First-principles data

At the DFT (r2SCAN) level, ScBe13 in Fm-3c shows a real relative permittivity (n² − k²) at 633 nm of 4.5 and an imaginary part of the dielectric constant at a wavelength of 633 nm of 19.
At the r2SCAN+rVV10 with HSE06 band edges level, a N_Te center in monoclinic TiGeTe6 in #12 (Wyckoff position 4i (0.37, 0, 0.54), at the chemical potential limit that most favours the defect) shows a formation energy with the Fermi level at midgap of 2.55 eV.
At the hybrid DFT (HSE06) level, monoclinic C10H17Br2N3 in #4 shows a calculated electronic band gap of 4.00 eV.
At the r2SCAN+rVV10 level, orthorhombic RbLuZnTe2S in #63 shows an electron DOS mass mde of 0.50 m_0, an effective density of states in the conduction band at 300 K of 8.9e+18 cm^-3, a spacing of the two lowest CBs of 0.51 eV, an effective mass of holes of 0.43 m_0, a density of states effective mass of holes of 1.3 m_0 and an effective density of states for holes at T = 300 K of 3.8e+19 cm^-3.